crystal  space group  functional  shear modulus [GPa]  Young's modulus [GPa]  Poisson ratio  density [g/cm³]  hydrostatic bulk modulus [GPa]  universal anisotropy index
CoRu₃Al₄  I4/mmm, No. 139  DFT (r2SCAN)  121  300  0.24  7.58  195  0.11